Calculated properties

A missing nitrogen atom in 4H-aluminum nitride (site 2a at 0 0 0.31) was studied in DD-RSH-CAM, where its trap level Et − Ev (3+/2+) equals 1.35 eV, its trap level Et − Ev (2+/1+) equals 1.61 eV, its trap depth Ec − Et (2+/1+) equals 4.72 eV, its trap level Et − Ev (1+/0) equals 4.81 eV, its trap depth Ec − Et (1+/0) equals 1.52 eV and its trap level Et − Ev (0/1-) equals 5.34 eV.

A fluorine-for-oxygen substitution in PdCa2O4 [Pbam] (site 4h at 0.13 0.8 0.5) was studied in HSE06 (remark: further charges may be stable), where its trap level Et − Ev (1+/0) equals 1.70 eV and its trap depth Ec − Et (1+/0) equals 0.74 eV.

Interstitial Bi in Ca2Bi2Se5 [P-3m1] was studied in r2SCAN+rVV10 with HSE06 band edges (remark: further charges may be stable), where its trap level Et − Ev (3+/1-) equals 1.38 eV and its trap depth Ec − Et (3+/1-) equals 0.06 eV.

O vacancy in rhombohedral YOF [R-3m] was studied in r2SCAN with HSE06 band edges (remark: further charges may be stable), where its trap level Et − Ev (2+/1+) equals 4.39 eV, its trap depth Ec − Et (2+/1+) equals 2.26 eV, its trap level Et − Ev (1+/0) equals 4.79 eV, its trap depth Ec − Et (1+/0) equals 1.86 eV, its trap level Et − Ev (0/1-) equals 5.96 eV and its trap depth Ec − Et (0/1-) equals 0.68 eV.